First-principles data

V5Ru2Fe in I4/mmm, no. 139; DFT (LDA) (remark: doubtful: it includes the strain energy of another functional's geometry); enthalpy of formation -0.26 eV/atom
Sr3B2S6 in C2/c, La on Sr's site, site 8f at 0.16 0.49 0.59, in the growth that favours it most; r2SCAN with HSE06 band edges (remark: further charges may be stable); E_form (E_F at midgap) 0.50 eV
ScTa2S6 in C2/m, no. 12; r2SCAN+rVV10; R at λ = 450 nm 33 %; R at λ = 550 nm 37 %; R at λ = 633 nm 34 %; R at λ = 650 nm 33 %
I-42m V3S(110) on P-4m2 Ga2AsP(100) [zincblende (110)]; r2SCAN+rVV10 with HSE06 band edges (remark: this method failed a lab check: a barrier's change between two metals on one substrate); Schottky barrier to the conduction band 0.99 eV; Schottky barrier to the valence band 0.77 eV
BiInS in C2/m, no. 12, at a temperature of 300 K; r2SCAN+rVV10; a-axis lattice thermal conductivity of a single 100 nm grain 0.72 W m-1 K-1; κ_L ∥ b (within one 100 nm grain) 4.3 W m-1 K-1; lattice thermal conductivity along the c axis within a single 100 nm grain 1.2 W m-1 K-1
CrTi3Te6 in R-3, no. 148; DFT-r2SCAN; shear modulus μ 28.6 GPa; Young modulus 70.4 GPa; Poisson's ratio σ 0.23; crystallographic density D_x 6.09 g/cc; inverse volume compressibility 43.5 GPa; universal anisotropy index A^U 0.21
NbNi in R-3m, no. 166; DFT-r2SCAN; enthalpy of formation -0.21 eV/atom [measured: NbNi (phase not stated): formation enthalpy -45.2 kJ/mol]
chalcopyrite ZnSnN2 in I-42d, (001) surface, ending in Sn (out of ZnSn) over 2 N, from the bulk band edges; DFT-HSE06; VBM depth below vacuum 5.68 eV